DFT results

Task: estimate the r2SCAN+rVV10 result for C30H26CuN4O4 [P-1].
Answer: saturation magnetization 0.019 T

Q: What does DFT-r2SCAN give for Ni5As [C2/m]?
A: The saturation magnetization is 0.33 T and the degree of spin polarisation at the Fermi energy is -53 %.

Q: What does r2SCAN+rVV10 give for CsPb2HgBr8 [P-1]?
A: The saturation magnetization is 0.003 T and the degree of spin polarisation at the Fermi energy is 1 %.

Q: What does DFT-r2SCAN give for FeZn2 [Cmcm]?
A: The saturation magnetization is 0.76 T and the degree of spin polarisation at the Fermi energy is -10 %.

Q: What does DFT-r2SCAN give for Ag4PdF7 [P1]?
A: The saturation magnetization is 0.068 T.

Q: What does DFT-r2SCAN give for Sc3Co8Ga [R3m]?
A: The saturation magnetization is 0.79 T and the degree of spin polarisation at the Fermi energy is -53 %.

Task: estimate the DFT-r2SCAN result for NbCoNi4 [F-43m].
Answer: saturation magnetization 0.35 T and degree of spin polarisation at the Fermi energy -5 %

Q: What does r2SCAN+U give for Cu2CoO4 [Fd-3m]?
A: The saturation magnetization is 0.16 T and the degree of spin polarisation at the Fermi energy is 13 %.

Task: estimate the r2SCAN+U result for CsPbPuI6 [P312].
Answer: saturation magnetization 0.12 T

Task: estimate the DFT-r2SCAN result for Cu14Sc14O37 [P1].
Answer: saturation magnetization 0.00 T and degree of spin polarisation at the Fermi energy -17 %

Task: estimate the DFT-r2SCAN result for UCuSb2 [P2_1/m].
Answer: saturation magnetization 0.33 T and degree of spin polarisation at the Fermi energy 69 %

Task: estimate the DFT-r2SCAN result for Fe6CoPt5 [Immm].
Answer: saturation magnetization 1.62 T and degree of spin polarisation at the Fermi energy -68 %

Task: estimate the r2SCAN+U result for Cu2MnV3(PO4)6 [P1].
Answer: saturation magnetization 0.16 T and degree of spin polarisation at the Fermi energy 100 %

Task: estimate the DFT-r2SCAN result for Cd3InCr8S16 [R3m].
Answer: saturation magnetization 0.52 T and degree of spin polarisation at the Fermi energy 82 %

Task: estimate the DFT-r2SCAN result for YScFe10 [Pmmm].
Answer: saturation magnetization 1.61 T and degree of spin polarisation at the Fermi energy -61 %

Q: What does DFT-r2SCAN give for Cs2KAm2Si4O14 [Cmmm]?
A: The saturation magnetization is 0.28 T and the degree of spin polarisation at the Fermi energy is 100 %.

Q: What does DFT-r2SCAN give for Ti6Co7 [R-3m]?
A: The saturation magnetization is 0.40 T and the degree of spin polarisation at the Fermi energy is -10 %.

Q: What does DFT-r2SCAN give for FePt5 [Amm2]?
A: The saturation magnetization is 0.67 T and the degree of spin polarisation at the Fermi energy is -21 %.

Q: What does r2SCAN+rVV10 give for V4SiTe8 [F-43m]?
A: The saturation magnetization is 0.27 T and the degree of spin polarisation at the Fermi energy is 94 %.

Task: estimate the DFT-r2SCAN result for Ti3Mo3Ga2 [R32].
Answer: saturation magnetization 0.048 T and degree of spin polarisation at the Fermi energy 14 %

Task: estimate the r2SCAN+U result for Mn2Ti3W(PO4)6 [R3].
Answer: saturation magnetization 0.10 T

Q: What does DFT-r2SCAN give for BiMg2MnO6 [R3]?
A: The saturation magnetization is 0.21 T.

Q: What does DFT-r2SCAN give for EuRhTeO6 [P-31c]?
A: The saturation magnetization is 0.59 T and the degree of spin polarisation at the Fermi energy is 100 %.

Task: estimate the DFT-r2SCAN result for NaPuWO4(SeO4) [I-4].
Answer: saturation magnetization 0.37 T

Q: What does r2SCAN+U give for CuNi2(PO4)2 [P2_1/c]?
A: The saturation magnetization is 0.25 T.

Task: estimate the DFT-r2SCAN result for PuTcF7 [P2_1].
Answer: saturation magnetization 0.17 T

Task: estimate the DFT-r2SCAN result for Li4Sc3US8 [R-3m].
Answer: saturation magnetization 0.12 T and degree of spin polarisation at the Fermi energy 79 %

Task: estimate the r2SCAN+U result for Fr2LiCeCl6 [Fm-3m].
Answer: saturation magnetization 0.037 T

Task: estimate the DFT-r2SCAN result for NiRh5Zn2B2 [P4/mbm].
Answer: saturation magnetization 0.14 T and degree of spin polarisation at the Fermi energy -9 %

Q: What does DFT-r2SCAN give for Ti4TaCo [Cmmm]?
A: The saturation magnetization is 0.15 T and the degree of spin polarisation at the Fermi energy is -3 %.

Q: What does DFT-r2SCAN give for TiTaCo [Fmmm]?
A: The saturation magnetization is 0.052 T and the degree of spin polarisation at the Fermi energy is -10 %.

Task: estimate the DFT-r2SCAN result for CuTi2Se4 [Fd-3m].
Answer: saturation magnetization 0.077 T and degree of spin polarisation at the Fermi energy 88 %